At the r²SCAN level, tetragonal Ga2ZnGeN4 (I-42m, no. 121) (T = 600 K) shows a lattice thermal conductivity (a) of 36 W/(m K), a lattice thermal conductivity (b) of 36 W/(m K) and a lattice thermal conductivity (c) of 38 W/(m K). At the r²SCAN level, Sc3Zn3O (Fd-3m) shows an electrons per atom (filled shells, Sc 3d) of 2.0, a band centre from the Fermi level (filled shells, Sc 3d) of -2.12 eV, an electrons per atom (filled shells, Zn 3d) of 9.9, a band centre from the Fermi level (filled shells, Zn 3d) of -7.54 eV, an electrons per atom (filled shells, O 2p) of 5.0 and a band centre from the Fermi level (filled shells, O 2p) of -6.61 eV. At the r²SCAN level, MgZr4S8 (C2/m) (remark: metallic, and in good metals electrons carry most of the heat) shows a bulk over shear modulus of 1.64, a longitudinal sound speed of 5.04 km/s, a transverse sound speed of 2.92 km/s, a mean sound speed of 3.24 km/s, a Debye temperature of 345 K and a minimum lattice thermal conductivity of 0.77 W/(m K). According to r2SCAN+rVV10, triclinic ZrRh2S5 (P-1, no. 2) has a calculated least direct gap of 0.32 eV. At the r2SCAN+rVV10 level, tetragonal ordered Zr0.5Ti0.5Ru2Sn (P4/mmm, no. 123) shows a density of 10.24 g/cm³, an energy above competing phases of 7 meV/atom and a cohesive energy of 6.24 eV/atom. At the mBEEF level, orthorhombic AlGa2Mn3 (Cmmm, no. 65) (under +3% shear between [010] and [001]) shows a net moment of 1.4 μB per atom. At the r²SCAN level, cubic AlBe4Cu (F-43m, no. 216) shows a bulk modulus of 132 GPa. At the r²SCAN level, rhombohedral Rh3InSr2O8 (R3m, no. 160) (T = 600 K) shows a lattice thermal conductivity within one 100 nm grain (a) of 1.9 W/(m K), a lattice thermal conductivity within one 100 nm grain (b) of 1.9 W/(m K) and a lattice thermal conductivity within one 100 nm grain (c) of 0.76 W/(m K). At the r²SCAN level, orthorhombic ordered Sr0.5Ca1.5Ge (Pmc21, no. 26) (T = 600 K) shows a frequency below which heat is carried in 100 nm grains (50%) of 47 cm-1 and a frequency below which heat is carried in 100 nm grains (90%) of 132 cm-1. According to r²SCAN, monoclinic MgAgCa2 (P21/m, no. 11) has an energy of formation of -0.2 eV per atom. At the r²SCAN level, monoclinic PbO2 (C2/m, no. 12) shows an electrons per atom (filled shells, Pb 6s) of 1.0, a band centre from the valence band top (filled shells, Pb 6s) of -6.76 eV, an electrons per atom (filled shells, Pb 6p) of 0.9, a band centre from the valence band top (filled shells, Pb 6p) of -3.02 eV, an electrons per atom (filled shells, O 2p) of 4.9 and a band centre from the valence band top (filled shells, O 2p) of -1.78 eV. At the r2SCAN with HSE06 band edges level, substitutional Mn on the Ga site (Mn_Ga) in trigonal Ga3Sr3SbSi2O14 (P321, no. 150) (at the defect's most favorable μ limit) (remark: further charges may be stable) shows a formation energy with Fermi level at valence band top (charge -3) of 14.90 eV and a formation energy with Fermi level at valence band top (charge -4) of 20.57 eV. According to r²SCAN, FrKI2 (R-3m) has a lowest optical phonon at the zone centre (negative if imaginary) of 45.50 cm⁻¹, a mean electronic relative permittivity of 2.737, a long-wavelength refractive index (mean over directions) of 1.655 and a birefringence (extraordinary less ordinary index) of 0.016. At the r²SCAN level, triclinic SrBiO5As (P-1, no. 2) shows an isochoric specific heat at 298 K of 0.345 J/(g K). At the r²SCAN level, LiPt2Al (I4/mmm) shows a mean Bader basin volume (Li) of 2.8 Å³, a mean Bader basin volume (Pt) of 22.9 Å³ and a mean Bader basin volume (Al) of 4.8 Å³. According to r²SCAN, rhombohedral AlYF6 (R-3, no. 148) has a net moment of 0.0 μB per atom. At the r²SCAN level, monoclinic PdSe2O6 (P21/c, no. 14) (T = 300 K) shows a frequency below which heat is carried in 100 nm grains (50%) of 70 cm-1 and a frequency below which heat is carried in 100 nm grains (90%) of 190 cm-1. According to r²SCAN, InGa2Sn2 (P4/mbm) has a colour CIELAB (L*) of 94, a colour CIELAB (a*) of 0.00, a colour CIELAB (b*) of 0.00 and a colour CIELAB (C*) of 0.00. According to MACE-MPA-0 (machine-learned potential), monoclinic WYMgCaO6 (Cm, no. 8) has a lowest optical phonon at the zone centre (negative if imaginary) of 100.0 cm⁻¹. According to r²SCAN, monoclinic Al2BaSi2O8 (P21/c, no. 14) (T = 600 K) has a lattice thermal conductivity (a) of 2.3 W/(m K), a lattice thermal conductivity (b) of 2.0 W/(m K) and a lattice thermal conductivity (c) of 2.1 W/(m K). At the r²SCAN level, Bi2O2(SeO4) (Ccce) (at 300 K) shows a median free path (heat carriers) of 2.9 nm, a median speed (heat carriers) of 2.0 km/s and a median lifetime (heat carriers) of 2.0 ps. According to HSE, substitutional Sb on the Ge site (Sb_Ge) in monoclinic Ga2SrGe2O8 (P21/c, no. 14) (4e site (0.44, 0.7, 0.06)) has a transition level above valence band (+1/0) of 3.70 eV, a transition level below conduction band (+1/0) of 1.45 eV, a transition level above valence band (0/-1) of 4.01 eV and a transition level below conduction band (0/-1) of 1.14 eV. According to r2SCAN+U, rhombohedral NiSiB2O6 (R-3, no. 148) (T = 600 K) has a lattice thermal conductivity (a) of 12 W/(m K), a lattice thermal conductivity (b) of 12 W/(m K) and a lattice thermal conductivity (c) of 8.6 W/(m K). At the r2SCAN's bands fitted to HSE06's (with spin-orbit coupling) level, K3HTe (Pm-3m) (temperature: 900, bands: hse06, carriers: holes, doping: 19) shows a band gap of the bands used, in HSE06 with spin-orbit coupling of 3.63 eV.